NdTeF (P4/nmm) (calculated at 300 K) was studied in r2SCAN meta-GGA, where its phonon thermal conductivity equals 2.6 W m⁻¹ K⁻¹, its lattice thermal conductivity κl in the absence of isotopic disorder equals 2.6 W m⁻¹ K⁻¹, its lattice thermal conductivity at a crystallite size of 100 nm equals 2.1 W m⁻¹ K⁻¹, its phonon thermal diffusivity equals 1.5 mm²/s, its ρc_v equals 1.76 MJ/(m³ K) and its heat-capacity-weighted anharmonic phonon linewidth as a percentage of frequency equals 4.4.

Y2Cu4Ge3Si (P-4m2) was studied in r2SCAN meta-GGA, where its 4p-projected electron count per Ge site in the occupied bands equals 3.3, its occupied Ge 4p band center relative to the Fermi level equals -3.46 eV, its 3p-projected electron count per Si site in the occupied bands equals 3.0 and its occupied Si 3p band center relative to the Fermi level equals -3.93 eV.

Within r2SCAN+rVV10, SnSb7 (Pm) is found to have an avg. Bader vol. (Sn) of 27.6 Å3 and an avg. Bader vol. (Sb) of 30.9 Å3.

KAgZrF6 (P312) was studied in r2SCAN shifted to the HSE06 gap, where its lowest photon energy with direct absorption coefficient α_dir ≥ 1 μm⁻¹ equals 6.38 eV, its calculated offset of the absorption onset above the band gap equals 0.96 eV, its lowest photon energy with direct absorption coefficient α_dir ≥ 10 μm⁻¹ equals 6.80 eV, its α at 589 nm (direct transitions only) equals 0.00 per μm and its ideal PCE at 0.5 μm absorber thickness (direct transitions only) equals 0.0 %.